Calculated properties

DFT-PBE gives KBBF (Be2KBO3F2) a conventional cell volume (hexagonal axes, Z = 3) of 335.6 Å³.

DFT (LDA) gives GaHg2NaO4 (#121) a cell volume V of 237.0 Å³, a number of formula units Z of 2 and a volume per atom of 14.82 Å³.

PBEsol+D3 gives SnCN2H5Br3 (#38) a unit-cell volume of 394.3 Å³ and a number of atoms in the cell of 24.

DFT-PBEsol gives FeRbF6 (#166) a volume of the conventional unit cell (hexagonal axes, Z = 3) of 373.3 Å³.

r²SCAN+rVV10 gives Ca2SiSe4 (Pnma) a unit cell volume of 780.6 Å³ and a number of formula units Z of 4.

optB88-vdW predicts that LaTaNbCu2 (I-4m2) has a unit cell volume of 196.5 Å³, a number of atoms in the cell of 10 and a volume per atom of 19.65 Å³.

r²SCAN+D3(BJ) predicts that TaS2 (Pa-3) has a cell volume (12 atoms) of 219.8 Å³.

HSE06+D3 gives InAsSe3 (Cmc21) a cell volume of 466.0 Å³ and a number of formula units Z of 4.

DFT-r2SCAN gives RuLaSi3 (#107) a unit cell volume of 181.2 Å³ and a number of atoms in the cell of 10.

DFT-r2SCAN predicts that MnNi (Imma) has a unit cell volume (24 atoms) of 296.6 Å³.

r²SCAN+U gives ScZrVF9 (P2/m) a unit cell volume (Z = 1) of 220.6 Å³.

DFT-HSE06 gives AlCrCl6 (#148) a unit cell volume (hexagonal axes) of 497.3 Å³ and a number of formula units Z of 3.